Calculated properties

When Al4 Ba1 Pb1 S8 (space group P422) ((100) plane strained biaxially by -1.5%) is calculated with LDA, the calculated energy gap is 2.88 eV.
When Ca1 Ga2 O6 Sn1 (space group R3) is calculated with HSE06, the calculated energy gap is 3.89 eV.
When Y6SnTe2Se3 (space group C2/m) is calculated with HSE06, the calculated energy gap is 0.00 eV.
When Co1 Cu1 Ni1 Sn1 (space group Pm) (superlattice with a 2 + 2 repeat) is calculated with PBEsol, the calculated energy gap is 0.00 eV.
We ran GW (G₀W₀@r2SCAN) on MgCdZn2Te4 (space group I-42m) and found that its calculated energy gap is 2.63 eV.
When α-CF4 (space group C2/c) (+1% biaxial strain in the (001) plane) is calculated with evGW0@r2SCAN, the calculated energy gap is 15.17 eV.
We ran PBEsol+U on ordered Hg0.75Zn0.25Te (space group R3m) and found that its calculated energy gap is 0.00 eV.
When (OF2)(SF6) (space group P21) is calculated with HSE06, the calculated energy gap is 6.25 eV.